First-principles data

With PET-MAD-S 1.6 (machine-learned potential), we obtain for HfSnGeSiO$_{8}$ (space group P$\bar{1}$) a unit-cell volume of 124.6 Å³ and a number of atoms in the cell of 12. With DFT-LDA, we obtain for fcc Fe (space group Fm$\bar{3}$m) a unit-cell volume of 38.37 Å³ and a number of atoms in the cell of 4. With GGA-PBEsol, we obtain for BaSr$_{2}$As$_{2}$ (space group P$\bar{3}$m1) a unit-cell volume of 175.3 Å³, a number of formula units Z of 1 and a volume per atom of 35.07 Å³. Calculations on CsAg$_{3}$Te$_{2}$ (space group C2/m) with r2SCAN+rVV10 yield a unit-cell volume of 705.1 Å³ and a number of atoms in the cell of 24. Calculations on Y2InBiO7 (space group Ama2) with r2SCAN meta-GGA yield a unit-cell volume (Z = 4) of 592.7 Å³ and a volume per atom of 13.47 Å³. With r2SCAN meta-GGA, we obtain for HfTa$_{7}$Ge$_{8}$As$_{7}$Se (space group Pm) a unit-cell volume of 412.1 Å³ and a number of atoms in the cell of 24. Calculations on CaMg$_{9}$Al$_{3}$ (space group C2/m) with r2SCAN meta-GGA yield a unit-cell volume (Z = 2) of 575.4 Å³. Calculations on GeSSe (space group P3m1) with PBE+D3(BJ) yield a unit-cell volume (3 atoms) of 62.35 Å³. With LAK, we obtain for BiCdO$_{2}$Cl (space group P2$_{1}$/m) a unit-cell volume (Z = 2) of 198.8 Å³ and a volume per atom of 19.88 Å³. Calculations on BaSrRu$_{2}$O$_{6}$ (space group Amm2) with MACE-MPA-0 (machine-learned potential) yield a unit-cell volume of 263.8 Å³ and a number of atoms in the cell of 20. With SevenNet-0+D3(BJ) (machine-learned potential), we obtain for CuInS$_{2}$ (space group Ama2) a unit-cell volume of 665.5 Å³ and a number of formula units Z of 8. Calculations on MgCdSe$_{2}$ (space group P$\bar{6}$m2) with GGA-PBEsol yield a unit-cell volume of 103.3 Å³ and a number of formula units Z of 1. With r2SCAN+rVV10, we obtain for AlTaWO$_{6}$ (space group Cmmm) a unit-cell volume (36 atoms) of 378.0 Å³. Calculations on HgS (space group P42/mnm) with PBEsol+D3(BJ) yield a unit-cell volume (Z = 4) of 212.3 Å³. With r2SCAN meta-GGA, we obtain for Li2Hg2Te3 (space group Imm2) a unit-cell volume of 423.4 Å³ and a number of formula units Z of 2. Calculations on BaLaNb$_{2}$O$_{6}$ (space group Fm$\bar{3}$m) with r2SCAN meta-GGA yield a unit-cell volume of 542.4 Å³ and a number of formula units Z of 4.